Simulation summary

| formula | space group | system | theory | remark | result |
|---|---|---|---|---|---|
| Na2PbP2O7 | P-1, #2 | - | r2SCAN | - | r2SCAN band gap without spin-orbit coupling 4.82 eV |
| Mn2FeAl | Imm2, #44 | (001)-oriented surface, MnAl-terminated, with MnFe beneath and, on the other side, MnFe-terminated, with MnAl beneath | r2SCAN | - | average surface formation energy 1.96 J m-2; average isotropic surface stress (positive = tensile) 0.5 N/m |
| LaPtIn3 | I4mm, #107 | - | MACE-MPA-0 (machine-learned potential) | - | bulk modulus K 69 GPa |
| CsLiCdF4 | P21/m, #11 | - | r2SCAN shifted to the HSE06 gap | - | energy at which direct absorption first reaches 1 per micrometre 6.81 eV; calculated absorption edge offset above Eg 0.25 eV; energy at which direct absorption first reaches 10 per micrometre 7.38 eV; direct-transition absorption coefficient α(589 nm) 0.00 per μm; limiting efficiency of a 0.5-micrometre-thick solar cell based on the direct absorption spectrum 0.0 % |
| Bi2CoO3(SO4) | Pbcm, #57 | (010)-oriented surface, terminated by half a plane of O, with Co beneath, from the bulk band edges | HSE06 | - | valence band maximum below the vacuum level 7.39 eV |
| PtNi5 | P-62m, #189 | - | SevenNet-0 (machine-learned potential) | - | wavenumber of the lowest-lying optical phonon at the Brillouin zone centre (negative if imaginary) 107.7 1/cm |
| La6SbTe5 | C2/m | - | r2SCAN+rVV10 | - | 5d-projected local density of states at the Fermi level per eV per lanthanum atom 0.87; 4f-projected local density of states at the Fermi level per eV per lanthanum atom 0.20; 5s-projected local density of states at the Fermi level per eV per antimony atom 0.003; 5p-projected local density of states at the Fermi level per eV per antimony atom 0.093; 5s-projected local density of states at the Fermi level per eV per tellurium atom 0.004; 5p-projected local density of states at the Fermi level per eV per tellurium atom 0.067 |
| zinc-blende indium monophosphide | F-43m, #216 | Se–Cd defect pair (Se_P–Cd_In) | r2SCAN | - | binding energy Eb (energy released on pairing) for Cd_In^{-} + Se_P^{+} ⇌ (Cd_In–Se_P)^{0} 0.48 eV |
| Ba3Al(BO3)3 | R-3, #148 | - | r2SCAN | - | square root of the per-axis mean-square displacement (MSD) of Ba at 0 K 0.036 angstrom; square root of the per-axis mean-square displacement (MSD) of Al at 0 K 0.044 angstrom; square root of the per-axis mean-square displacement (MSD) of B at 0 K 0.052 angstrom; square root of the per-axis mean-square displacement (MSD) of O at 0 K 0.057 angstrom |
| Ba3ZnON2 | P4/mmm, #123 | positive charge carriers (holes) | HSE06 with spin–orbit coupling | - | maximum S²σ/τ at room temperature for abs(S) ≥ 100 μV/K 19 ×10¹⁰ W/(m K² s) |
| Sb2Te2O7 | C2/m, #12 | - | HSE06 | doubtful | CBM effective mass 1.19 m₀ |
| Ba5Nb2O9(O2) | C2/c | (110) surface, ending in half a plane of Ba4O2 over O | r2SCAN | - | specific surface energy 1.00 J m-2 |